r²SCAN and HSE06 run on half-Heusler GdPtSb finished: longitudinal e_max = 0.35 C/m2, maximum longitudinal piezoelectric coefficient d33* = 3.8 pC/N, maximum shear piezoelectric coefficient d = 6.5 pC/N, magnitude of the hydrostatic piezoelectric coefficient dh = 0.0 pC/N, maximum g33 over all directions = 24.1 mV m/N, largest squared electromechanical coupling coefficient for thickness vibration = 0.5 %
r²SCAN run on Mg2Pd3Si2 (R3m) finished: mean atomic volume = 16 Å^3/atom
HSE06+D3 run on Sr2CdI6 (P-31m) finished: computed bandgap = 3.5 eV
r²SCAN+rVV10 run on Ga2TeS4 (I4/m), small hole polaron (remark: no self-trapped carrier was found) finished: polaron binding energy = 0.00 eV
r²SCAN+rVV10 run on NaInBr3 (R3) finished: ab-plane effective electron mass = 1.4 m_e, c-axis electron effective mass = 1.4 m_e
r²SCAN run on ZrCu3Zn9 (C2/m) finished: color coordinate L* = 78, CIE a* = 3, colour coordinate b* = 2, chroma in the CIE L*a*b* colour space = 4
r²SCAN+rVV10 run on monoclinic MoO2(010) grown on Ti2AlN(0001) finished: ideal work of separation (W_sep) = 4.31 J/m2, minimum interfacial distance = 1.87 Å, contact potential difference (CPD) = 1.36 eV
r²SCAN+U+rVV10 run on MnSiF6·6H2O (P-3) finished: mean net atomic charge of Mn from Bader analysis = 1.63 e, mean net atomic charge of H from Bader analysis = 0.64 e, mean net atomic charge of Si from Bader analysis = 3.41 e, mean net atomic charge of O from Bader analysis = -1.26 e, mean net atomic charge of F from Bader analysis = -0.86 e